Simulation summary

Compound & Space group & Functional & Result \\
\hline
BaCoP$_{2}$O$_{7}$ & P2$_{1}$/c, no. 14 & r2SCAN+U & volume of the conventional unit cell (44 atoms) 598.0 Å³; volume per atom 13.59 Å³ \\
InGa3Al4N2P6 & Cm & MACE-MPA-0+D3(BJ) (machine-learned potential) & cell volume V 594.1 Å³; number of formula units Z 2 \\
Sn$_{3}$As$_{4}$ & P$\bar{4}$3m, no. 215 & r2SCAN meta-GGA & volume of the unit cell 196.9 Å³; number of formula units Z 1; volume per atom 28.13 Å³ \\
GaAsS3Se & P1 & SevenNet-l3i5 (machine-learned potential) & unit cell volume 159.0 Å³; number of atoms in the cell 6 \\